| compound | space group | system | functional | result |
|---|---|---|---|---|
| orthorhombic Ca2Ni2Sn | Cmmm | - | DFT (r2SCAN) | E_above_hull 171 meV per atom; cohesive energy per atom 3.64 eV atom⁻¹; density of states at the Fermi energy 0.58 per eV per atom; γ_band 6.85 mJ/(mol K²); calculated density 4.96 g/cm3; spin-orbit-corrected formation energy per atom -0.290 eV atom⁻¹ |
| tetragonal V5Fe3 | P4/mmm | - | DFT (r2SCAN) | E_above_hull 19 meV per atom; cohesive energy per atom 4.75 eV atom⁻¹; density of states at the Fermi energy 0.74 per eV per atom; γ_band 13.92 mJ/(mol K²); calculated density 6.86 g/cm3 |
| BaCaN | R3m | - | r²SCAN+rVV10 | E_above_hull 49 meV per atom; cohesive energy per atom 3.81 eV atom⁻¹; density of states at the Fermi energy 0.33 per eV per atom; γ_band 2.37 mJ/(mol K²); calculated density 3.71 g/cm3 |
| Heusler MgNi2In | - | - | DFT (r2SCAN) | E_above_hull 15 meV per atom; cohesive energy per atom 3.54 eV atom⁻¹; density of states at the Fermi energy 0.57 per eV per atom; γ_band 5.36 mJ/(mol K²); calculated density 7.44 g/cm3 |
| orthorhombic MgAl2GeN4 | Pmn2_1 | - | r²SCAN, harmonic, at constant volume | C_V(298 K) from r2SCAN harmonic phonons 127.2 J/(mol K) |
| tetragonal Al4Si | I4/m | - | DFT (r2SCAN) | E_above_hull 119 meV per atom; cohesive energy per atom 3.69 eV atom⁻¹; density of states at the Fermi energy 0.40 per eV per atom; γ_band 4.70 mJ/(mol K²); calculated density 2.93 g/cm3 |
| Li5Au6Sn | Immm | - | DFT (r2SCAN) | E_above_hull 5 meV per atom; cohesive energy per atom 3.12 eV atom⁻¹; density of states at the Fermi energy 0.20 per eV per atom; γ_band 5.6 mJ/(mol K²); calculated density 11.68 g/cm3; spin-orbit-corrected formation energy per atom -0.475 eV atom⁻¹ |
| Zr5Pt3 | P63/mcm | - | r²SCAN, harmonic, at constant volume | C_V(298 K) from r2SCAN harmonic phonons 193.6 J/(mol K) |
| monoclinic NaFeGe2O6 | C2/c | - | r²SCAN+U | Cv (T = 50 K) 26 J/(mol K); Cv (T = 100 K) 79 J/(mol K); Cv (T = 200 K) 149 J/(mol K); Cv (T = 298 K) 185 J/(mol K); Cv (T = 600 K) 228 J/(mol K); Cv (T = 1000 K) 241 J/(mol K) |
| monoclinic cupric iodate (Cu(IO3)2) | P2_1 | - | DFT (r2SCAN) | Cv (T = 50 K) 42.3 J/(mol K); Cv (T = 100 K) 90.0 J/(mol K); Cv (T = 200 K) 145.8 J/(mol K); Cv (T = 298 K) 174.6 J/(mol K); Cv (T = 600 K) 207.9 J/(mol K); Cv (T = 1000 K) 217.8 J/(mol K) |
| orthorhombic PdPt3S4 | Fmmm | - | DFT (r2SCAN) | isotropically averaged linear thermal expansion coefficient (TEC) at 300 K 4.155 10⁻⁶/K; mode-averaged Grüneisen parameter at T = 300 K 0.819; Cp (300 K) 174.08 J/(mol K); S_298.15 223.68 J/(mol K) |
| rhombohedral CaSn2 | R-3m | temperature: melting, phases: both | ab initio molecular dynamics (r²SCAN+rVV10, at a learned potential's melting point) | enthalpy of fusion from ab initio molecular dynamics 46.8 kJ/mol; ΔV_fus/V_solid -3.8 %; AIMD liquid density at the calculated melting point 4.96 g/cm3; average atomic diffusion coefficient in the melt at the calculated melting point (AIMD) 0.7 10⁻⁵ cm²/s; AIMD density of states at the Fermi level of the liquid at the calculated melting point 0.46 per eV and atom; volume of the solid at the calculated melting point from ab initio molecular dynamics 32.18 Å^3/atom |
| Ni3Sb | P63/mmc | - | PBEsol+DMFT | Sommerfeld coefficient 11.948 mJ/(mol K²) |
| triclinic Ta2Nb5Pd2 | P-1 | - | DFT (r2SCAN) | E_above_hull 46 meV per atom; cohesive energy per atom 6.39 eV atom⁻¹; density of states at the Fermi energy 0.91 per eV per atom; γ_band 19.35 mJ/(mol K²); calculated density 11.14 g/cm3; spin-orbit-corrected formation energy per atom -0.137 eV atom⁻¹ |
| tetragonal ZrVSn | P4/nmm | in the unit cell of ZrTiSn | PBEsol+DMFT | Sommerfeld coefficient 6.171 mJ/(mol K²) |
| orthorhombic Sn3Sb2Te | Fddd | - | r²SCAN+rVV10 | E_above_hull 24 meV per atom; cohesive energy per atom 3.16 eV atom⁻¹; density of states at the Fermi energy 0.46 per eV per atom; γ_band 6.48 mJ/(mol K²); calculated density 6.90 g/cm3; spin-orbit-corrected formation energy per atom -0.075 eV atom⁻¹ |